Au5Mo (Cmmm)
functional: WC
remark: not the ground state
magnetic moment: 2.12 μB per formula unit